Calculated properties

Q: What does hybrid DFT (HSE06) give for Sr6N3H2I in P-3m1?
A: The computed Eg (direct) is 2.82 eV, the computed Eg (with SOC) is 2.80 eV and the computed SOC-corrected minimum direct gap is 2.80 eV.

Q: What does DFT (r2SCAN) give for the (110) surface of Al2GeO5 in Cmcm (ending in 2 O over O)?
A: The position of filled surface states above the valence band edge is 0.28 eV, the depth of empty surface states below the conduction band minimum is 0.33 eV and the direction-averaged surface stress (tensile positive) is 2.1 N/m.

Task: estimate the r2SCAN+rVV10 result for a RuO2 (110)/Ba2PdF6 (100) junction.
Answer: minimum atom–atom distance between film and substrate 2.03 Å and interfacial dipole energy 0.67 eV

Task: estimate the hybrid DFT (HSE06) result for Sr5Ca3Mn5Ti3O24 in P1, #1.
Answer: magnitude of the largest Mn magnetic moment within atomic spheres 2.57 Bohr magnetons